Simulation summary

1. PbFe2PaO8 (space group I-4m2): HSE06 calculated electronic band gap 0.00 eV
2. PbNd₂Si₂Se₈ (space group Cc): r²SCAN+rVV10 lowest optical phonon frequency at Γ 34 cm⁻¹, highest phonon frequency 447 cm⁻¹
3. V₃(PO₄)₂ (space group P1̄): HSE06 calculated direct gap E_g^dir 3.26 eV
4. MnAl2WO8 (space group Cmmm): r²SCAN+U ΔH_f -2.57 eV per atom
5. Rh₅PtAl₆ (space group Cmmm): r²SCAN+rVV10 ΔH_f -1.12 eV per atom
6. Cmcm YSi(111)/Fm3̄m NaCl(100) interface: r²SCAN+rVV10 (remark: this method failed a lab check: work of separation) ideal work of separation 0.374 J/m^2
7. CaAl₂Se₄ (space group I422): HSE06 ΔH_f -1.34 eV per atom
8. In₂GeF₆ (space group Fm3̄m): r²SCAN distance to the convex hull 171 meV per atom, atomization energy per atom 3.87 eV per atom, crystal density 4.47 g cm⁻³
9. Ti₄ZnGaC₂ (space group P6̄m2): r²SCAN number of electrons in occupied 3d states per Ti atom 2.8, occupied Ti 3d band centre relative to E_F -2.15 eV, number of electrons in occupied 3d states per Zn atom 10, occupied Zn 3d band centre relative to E_F -6.80 eV, number of electrons in occupied 4s states per Ga atom 1.2, occupied Ga 4s band centre relative to E_F -5.81 eV
10. LaCuSi (space group P6̄m2): r²SCAN La 5d partial density of states at the Fermi level per eV per La atom 0.89, La 4f partial density of states at the Fermi level per eV per La atom 0.056, Cu 3d partial density of states at the Fermi level per eV per Cu atom 0.067, Si 3p partial density of states at the Fermi level per eV per Si atom 0.24
11. Nb2CrIr9 (space group P4/mmm): r²SCAN with spin–orbit coupling μ_orb of Cr (spins ∥ c) 0.053 μB, m_orb(Cr) for M ∥ a 0.031 μB
12. TaNO (space group C2/m), Pb substituting for Ta (next to 4 N and 2 O), 1 in 16: r²SCAN+rVV10 calculated electronic gap between occupied and empty levels 0.690 eV